Compound; Symmetry; Functional; Remark; Result; experiment
TbMn2Si2; I4/mmm; r2SCAN; -; DOS at the Fermi level 0.62 per eV per atom; -
P63/m Si3N4(10-10) on Fm-3m K2O(111), fit 2; -; r2SCAN+rVV10; -; "ideal work of separation 1.79 J/m^2; shortest interatomic distance across the interface 1.59 angstrom; interface dipole potential 3.29 eV"; -
Ba2GaGe; Amm2; r2SCAN; -; "stiffness coefficient c44 16.8 GPa; stiffness coefficient c55 12.3 GPa; stiffness coefficient c66 31.2 GPa"; -
a-Se55.4Ge28Te16.6; -; a learned potential; -; "mass density (ρ) 4.261 g/cm³; total atomic number density 30.099 atoms/nm³; mean coordination number (MCN) 2.581"; -
SnTeH2; R-3m; rev-vdW-DF2; -; E_form 0.41 eV atom⁻¹; -
Mg2LaInSi; I4mm; PET-OMat-S (machine-learned potential); -; bulk elastic modulus 55 GPa; -
CmSi3N5; P212121; r2SCAN; -; "closest Si–N contact distance 1.67 angstrom; closest curium–nitrogen separation 2.37 angstrom"; -
MgCu2Al; P63/mmc; r2SCAN; -; "orbital-resolved DOS at EF for Cu 3d (eV⁻¹ per Cu atom) 0.068; orbital-resolved DOS at EF for Al 3p (eV⁻¹ per Al atom) 0.46"; -
CuFeS2; I-42d; BLYP; -; E_form -0.46 eV atom⁻¹; formation enthalpy -0.4933 eV/atom (tetragonal, 298 K)
amorphous Si55B24P21 oxide; -; r2SCAN+rVV10; "a learned potential made the glass; the cells have voids"; "P-wave velocity VP 5.14 km s⁻¹; shear sound velocity 3.12 km s⁻¹"; -
CaMgZn; Pnma; r2SCAN; -; "mean Ca Bader volume 16.3 Å³; mean Mg Bader volume 12.5 Å³; mean Zn Bader volume 44.7 Å³"; -
YPu5P6; C2/m; r2SCAN; -; DOS at the Fermi level 0.88 per eV per atom; -
Pa5PuN6; C2/m; r2SCAN; -; m(Pu) 4.27 μ_B; -
BiAs; R3m; r2SCAN+rVV10; -; E_form -0.05 eV atom⁻¹; -
mcbirneyite (Cu3V2O8); -; r2SCAN+U; -; "maximum atomic magnetic moment μ_max 0.72 μ_B; saturation magnetization 0.00 T; energy by which FM order is favored over the best competing order -5 meV per magnetic atom"; -
SrMg6Zn3; C2/m; r2SCAN+rVV10; -; "shear modulus 30 GPa; E 74 GPa"; -